DFT results

Crystal	Functional	Remark	Anisotropy factor κ_lat(max)/κ_lat(min) at T = 300 K from the BTE with the r2SCAN meta-GGA	Minimum principal component of κph(300 K) from the BTE at the r²SCAN level [W/(m K)]	r2SCAN direction-averaged lattice thermal conductivity κL at 300 K [W/(m K)]
defect chalcopyrite manganese gallium sulfide	Boltzmann equation in r2SCAN	without scattering by spins	1.45	10.07	11.58